Crystal  Symmetry  Method  Remark  Undoped Seebeck coefficient with scattering by density of states (300 K) [μV/K]  Undoped Seebeck coefficient with scattering by density of states (600 K) [μV/K]  Undoped Seebeck coefficient with scattering by density of states (900 K) [μV/K]
NbO<sub>2</sub> (niobium(IV) oxide)  P2<sub>1</sub>/c, No. 14  r2SCAN + spin-orbit coupling  The undoped crystal's own electrons and holes change the coefficient by 10 μV/K or more up to 10¹⁸ per cm³ at 300 K, up to 10²⁰ at 600 K and up to 10²¹ at 900 K, and the second set's often at heavier doping and lower temperature too. Those values, of which some even have their sign reversed, hang on the gap, and on giving electrons and holes the same relaxation time. r2SCAN usually makes a gap too narrow. HSE06 gives these bands a gap of 0.99 eV  -366  -272  -174
ThAgPO  P4/nmm, No. 129  r2SCAN + spin-orbit coupling  The undoped crystal's own electrons and holes change the coefficient by 10 μV/K or more up to 10¹⁸ per cm³ at 300 K, up to 10¹⁹ at 600 K and up to 10¹⁹ at 900 K, and the second set's often at heavier doping and lower temperature too. Those values hang on the gap, and on giving electrons and holes the same relaxation time. r2SCAN usually makes a gap too narrow. HSE06 gives these bands a gap of 0.30 eV  -39  -43  -42